Simulation summary

LiNb₃O₈ [P2₁/c] | PBE+D3 | cell volume 551.0 Å³ | number of formula units Z 4
Mg₂HfZrSi₂ [P3̄m1] | SevenNet-l3i5 (machine-learned potential) | cell volume (6 atoms) 109.2 Å³
Cd₂PI [P3m1] | PBE+D3(BJ) | cell volume 125.0 Å³ | number of atoms in the cell 4
CaAu₂Zn₃ [P6/mmm] | r²SCAN | cell volume 109.9 Å³ | number of atoms in the cell 6
CaYNi₄ [F4̄3m] | r²SCAN | cell volume 359.8 Å³ | number of atoms in the cell 24
TaPdGe [P4/nmm] | PET-MAD-S 1.6 (machine-learned potential) | cell volume 100.2 Å³ | number of atoms in the cell 6
Ba₃PdAs₂ [Pnma] | r2SCAN+rVV10 | cell volume 750.5 Å³ | number of atoms in the cell 24
Rb₂K₂CdP₂ [R3̄m] | MACE-MPA-0 (machine-learned potential) | cell volume (hexagonal axes) 814.8 Å³ | number of formula units Z 3
Ca₂N₂S [C2/c] | r²SCAN | cell volume (20 atoms) 349.7 Å³
RbZnScF6 [Imma] | r²SCAN | cell volume (Z = 4) 596.2 Å³
MoWPt₄ [C2/m] | PBEsol | cell volume 178.6 Å³ | number of formula units Z 2
CaRhAs [P2₁3] | SCAN+rVV10 | cell volume (Z = 4) 251.9 Å³
Ba₄CuAuSb₂ [P4/mmm] | r²SCAN | cell volume 281.0 Å³ | number of formula units Z 1
rock-salt TiC [Fm3̄m] | PBEsol | cell volume (8 atoms) 79.21 Å³
Sn₆SiO₈ [F4̄3m] | MACE-MPA-0+D3(BJ) (machine-learned potential) | cell volume 1072 Å³ | number of atoms in the cell 60
RhAu3Cu4 [I4/mmm] | HISS | cell volume (16 atoms) 226.9 Å³
ordered Cd₀.₂₅Zn₀.₇₅O [Cm] | PET-OMAD-S+D3(BJ) (machine-learned potential) | cell volume (16 atoms) 200.9 Å³
HfRuIn₅ [P4/mmm] | HSE06 | cell volume 150.5 Å³ | number of formula units Z 1
BaBe₂As₂ [I4/mmm] | r2SCANh | cell volume 197.5 Å³ | number of formula units Z 2
Ba₂Sr₂Pt₃ [C2/m] | r²SCAN | cell volume (Z = 2) 443.2 Å³
SmNiZn₂ [Cmcm] | r²SCAN | cell volume (16 atoms) 275.5 Å³
WMoS₃Se [Cm] | rVV10 | cell volume 231.1 Å³ | number of atoms in the cell 12
Tl2Te3 [Cc] | PBE0 | cell volume 744.4 Å³ | number of atoms in the cell 20
Hf₃TiN₃ [R3m] | SevenNet-0 (machine-learned potential) | cell volume (hexagonal axes, Z = 3) 266.5 Å³
NaLi₂Au [Fm3̄m] | r²SCAN | cell volume 284.3 Å³ | number of atoms in the cell 16
ordered CaS₀.₅Se₀.₅ [R3̄m] | MS-PBEl | cell volume (hexagonal axes) 306.3 Å³ | number of atoms in the cell 12 | volume per atom 25.53 Å³
Rh2WO6 [Pbcn] | r2SCANh | cell volume 382.0 Å³ | number of atoms in the cell 36 | volume per atom 10.61 Å³
Li₅NiCuSi₂ [P3m1] | r²SCAN | cell volume 117.3 Å³ | number of formula units Z 1
LaRhGe₂ [Cmcm] | r²SCAN | cell volume (16 atoms) 330.9 Å³
GdPdZn₂Al [Imm2] | HSEsol | cell volume 182.1 Å³ | number of formula units Z 2
Rh [Fm-3m] | MEAM (force field) | cell volume (4 atoms) 54.87 Å³
Mg₃Nb₆O₁₁ [P3̄m1] | PBEsol | cell volume (20 atoms) 234.2 Å³